Calculated properties

RuCo2IrSi4 (space group Pmmm), at 10 GPa by DFT-r2SCAN -> maximum distance from Si to its first-shell neighbors 2.675 Å, (V − V0)/V0 -3.551 %